Computed values

An Ag_Au center in Ag3AuSeS in I213 (under the most favorable growth conditions for the defect) was studied in r2SCAN with HSE06 band edges, where its E_f(q = 0, E_F = E_VBM) equals 0.04 eV.
Li2MgRhO4 in P2/m was studied in DFT (r2SCAN), where its imaginary part of the dielectric constant due to interband transitions at 0.5 eV equals 6.7, its imaginary part of the dielectric constant due to interband transitions at 0.75 eV equals 1.2, its imaginary part of the dielectric constant due to interband transitions at 1 eV equals 0.35, its imaginary part of the dielectric constant due to interband transitions at 1.25 eV equals 0.48, its imaginary part of the dielectric constant due to interband transitions at 1.5 eV equals 1.7 and its imaginary part of the dielectric constant due to interband transitions at 2 eV equals 2.4.
Ti2B2C in P63/mmc was studied in phonons alone in r2SCAN, at 300 K, where its electron MFP at 300 K from r²SCAN equals 33.0 nm.
Tl6PuO12 in R-3 was studied in DFT (r2SCAN), where its N(E_F) including spin-orbit coupling equals 0.22 per eV per atom.
AlInN2 in P-4m2 (uniaxially strained by +2% along [100]) was studied in SOGGA11 (remark: doubtful), where its average ε_∞ equals 6.149 and its mean long-wavelength refractive index equals 2.480.
BaTeF6 in P21/c was studied in DFT (r2SCAN), where its E_hull equals 0.0 meV per atom, its cohesive energy equals 4.22 eV per atom, its density ρ equals 4.98 g/cm3 and its formation energy E_f calculated with spin–orbit coupling (SOC) equals -3.013 eV per atom.
C30H24Cl2N8O2 in P-1 was studied in r2SCAN+rVV10, where its mean Bader atomic volume of carbon equals 10.0 Å^3, its mean Bader atomic volume of hydrogen equals 6.0 Å^3, its mean Bader atomic volume of oxygen equals 15.3 Å^3, its mean Bader atomic volume of nitrogen equals 16.0 Å^3 and its mean Bader atomic volume of chlorine equals 31.9 Å^3.
Cu5Zn4Te3O18 in C2/c was studied in DFT (r2SCAN), where its elastic stiffness constant C46 equals 8.0 GPa.
Within DFT (r2SCAN), PtAg4Au3 in C2/m is found to have a rigidity modulus of 30.4 GPa, an elastic modulus of 84.9 GPa, a negative ratio of transverse to axial strain of 0.40, a density ρ of 14.8 g/cm3, a bulk modulus under hydrostatic loading of 139 GPa and a universal anisotropic index of 0.75.
Co2SeS in P2 was studied in r2SCAN+rVV10, where its Pugh's ratio B/G equals 1.11, its longitudinal acoustic velocity equals 3.27 km s⁻¹, its transverse speed of sound equals 2.09 km s⁻¹, its Debye velocity equals 2.30 km s⁻¹, its θ_D equals 263 K and its minimum lattice thermal conductivity equals 0.61 W m-1 K-1.
Ba11P10 in Immm was studied in r2SCAN+rVV10, where its mean Bader atomic volume of barium equals 28.2 Å^3 and its mean Bader atomic volume of phosphorus equals 33.7 Å^3.
Holes in Y2ZnPtO6 in P21/c was studied in HSE06 + SOC, where its (S²σ/τ)_max at T = 300 K equals 8.5 ×10¹⁰ W/(m K² s), its (S²σ/τ)_max at T = 600 K equals 14 ×10¹⁰ W/(m K² s) and its (S²σ/τ)_max at T = 900 K equals 15 ×10¹⁰ W/(m K² s).
LaAuPd2 in R3m (cell parameters taken from LaAuCu2) was studied in hybrid DFT (HSE06), where its min. optical phonon freq. at Γ (imag. as negative) equals 43.67 cm^-1.
Within r2SCAN+U, Li2NiSiO4 in Pc is found to have a Si–O nearest-neighbor distance of 1.63 Å, a Li–O nearest-neighbor distance of 1.90 Å and a Ni–O nearest-neighbor distance of 1.95 Å.
Within hybrid DFT (HSE06), Cs2SnBr2Cl2 in I4/mmm is found to have a calculated band gap of 2.00 eV.
Within DFT (r2SCAN), Au3InBi in P3m1 (+3% biaxial strain in (0001), no Poisson relaxation) (remark: doubtful) is found to have a strain energy E_s of 20.88 meV per atom.
Within r2SCAN shifted to the HSE06 gap + SOC, Rb2UO2S2 in C2/m is found to have a calculated energy difference ΔE (absorption onset minus band gap) of 0.13 eV, a photon energy hν at the 10 per micron onset of direct absorption of 2.74 eV, an optical absorption coefficient for vertical transitions at a wavelength of 589 nm of 0.00 per μm and an ideal solar cell efficiency η (thickness L = 0.5 μm, direct absorption) of 12.2 %.
C10H32CuN2O14P4 in P-1 was studied in r2SCAN+rVV10, where its absolute value of the nuclear quadrupole coupling constant of copper equals 78.9 MHz and its highest Cu NQR frequency equals 39.5 MHz.
Within PET-OMAD-S (machine-learned potential), CuAgZnTiS4 in I-4 is found to have a bulk modulus of 78 GPa.
Within r2SCAN+SOC, a N_i^0 center in hP16-WB3 (B-rich case, periodic cell with 48 atoms) (remark: doubtful: it includes the strain energy of another functional's geometry) is found to have a formation energy E_f of 4.48 eV.
Cu6PaO8Cl in Fm-3m was studied in DFT (r2SCAN), where its E_hull equals 0.0 meV per atom, its cohesive energy equals 4.83 eV per atom, its density ρ equals 6.40 g/cm3 and its formation energy E_f calculated with spin–orbit coupling (SOC) equals -1.474 eV per atom.
Mg14ZnGa in P-6m2 was studied in DFT (r2SCAN), where its mean Bader atomic volume of magnesium equals 12.2 Å^3, its mean Bader atomic volume of zinc equals 46.5 Å^3 and its mean Bader atomic volume of gallium equals 45.9 Å^3.
AuScSnTe3 in P21/m was studied in r2SCAN + SOC (remark: The undoped crystal's own electrons and holes change the coefficient by 10 μV/K or more up to 10¹⁹ per cm³ at 600 K and up to 10²⁰ at 900 K, and the second set's often at heavier doping and lower temperature too. Those values hang on the gap, and on giving electrons and holes the same relaxation time. r2SCAN usually makes a gap too narrow. HSE06 gives these bands a gap of 0.54 eV), where its largest principal value of the undoped σ/τ tensor at 300 K equals 0.019 ×10¹⁸ per Ω m s, its largest principal value of the undoped σ/τ tensor at 600 K equals 0.76 ×10¹⁸ per Ω m s, its largest principal value of the undoped σ/τ tensor at 900 K equals 3.5 ×10¹⁸ per Ω m s, its second-largest eigenvalue of the σ/τ tensor at zero doping and 300 K equals 0.017 ×10¹⁸ per Ω m s, its second-largest eigenvalue of the σ/τ tensor at zero doping and 600 K equals 0.74 ×10¹⁸ per Ω m s and its second-largest eigenvalue of the σ/τ tensor at zero doping and 900 K equals 2.9 ×10¹⁸ per Ω m s.
SrAlInSnO6 in R3 was studied in r2SCAN50, where its calculated band gap equals 7.44 eV.
Within DFT (r2SCAN), CeCuS2 in P21/c (at 300 kelvin) is found to have a cubic-to-harmonic force ratio in percent at classical thermal displacements of 21, a percent 4-phonon contribution to τ⁻¹ of heat-carrying phonons of 25 and a percentage contribution of tunneling to thermal conductivity of 23.
Within r2SCAN+rVV10, against HSE06's band edges, interstitial H in Be4PoSe3 in Pmm2 is found to have a deepest defect level measured from the nearest band edge of 0.37 eV, an E_C − E_D of 1.53 eV, an acceptor charge transition level referenced to the VBM of 0.37 eV and a formation energy of interstitial H⁺ with the Fermi level at the valence band maximum of 1.73 eV.
Within HSE06+D3, C10H6O2 in P-1 (external pressure of 0.5 GPa) is found to have a calculated lowest direct band-gap energy E_dir of 3.767 eV.
Within r2SCAN with HSE06 band edges, a V_F center in SrCF in C2/m (under the most favorable growth conditions for the defect) is found to have a formation energy for E_F in the middle of the band gap of -0.84 eV.
CaFeO3 in Imma was studied in hybrid DFT (HSE06), where its calculated E_g (one spin channel) equals 2.20 eV.
Hf3Pb2C2 in P-3m1 was studied in DFT (r2SCAN), where its density ρ equals 12.23 g/cm3, its cohesive energy equals 6.39 eV per atom and its electronic density of states at the Fermi level N(E_F) equals 0.61 per eV per atom.
Within r2SCAN+rVV10, Bi2TeSeI2 in Pm is found to have a calculated E_g (monolayer) of 1.76 eV, a calculated monolayer direct band gap of 2.15 eV and a calculated monolayer bandgap with SOC of 0.85 eV.
P42/mnm CrO2(110) on Fm-3m LaBi(100) was studied in r2SCAN+rVV10, where its work per unit area to separate the interface into two free surfaces equals 2.62 J/m2, its shortest nearest-neighbour distance across the interface equals 2.10 Å and its Φ(CrO2) − Φ(LaBi) equals 2.18 eV.